[CHGNet 0.3.0 (machine-learned potential)] Sr2AlBiO6 (space group Fm-3m, No. 225): volume of the conventional unit cell = 524.7 Å³, number of atoms in the cell = 40, volume per atom = 13.12 Å³
[DFT-PBEsol] SnP3 (space group Pmm2, No. 25): cell volume = 74.71 Å³, number of atoms in the cell = 4
[DFT-r2SCAN] Cu2ReO5 (space group P-1, No. 2): unit-cell volume (16 atoms) = 215.0 Å³
[DFT-r2SCAN] Rh2AlIn (space group P-3m1): volume of the unit cell = 179.4 Å³, number of atoms in the cell = 12
[r2SCAN+rVV10] MoTe (space group R-3): volume of the unit cell (hexagonal axes) = 956.5 Å³, number of atoms in the cell = 36
[DFT-r2SCAN] hexagonal TaB2: unit cell volume = 27.33 Å³, number of atoms in the cell = 3
[DFT-r2SCAN] Au2AgIn2Sn (space group P-4m2, No. 115): cell volume (6 atoms) = 138.8 Å³
[MACE-MPA-0 (machine-learned potential)] C15 ScFe2: conventional cell volume = 343.2 Å³, number of atoms in the cell = 24, volume per atom = 14.30 Å³
[DFT-r2SCAN] CoNiP (space group F-43m, No. 216): unit-cell volume = 137.5 Å³, number of formula units Z = 4
[PET-OMat-S (machine-learned potential)] AlCu (space group P4/mmm) (remark: doubtful: it relaxed to a cell whose proportions differ from the given one's by over 8%): conventional cell volume = 26.67 Å³, number of formula units Z = 1
[SevenNet-0 (machine-learned potential)] Al5Ga3P7Sb (space group Cm): unit cell volume = 695.1 Å³, number of formula units Z = 2
[r2SCAN+D3(BJ)] Ag3In2GaTe6 (space group C2, No. 5): unit-cell volume = 774.9 Å³, number of formula units Z = 2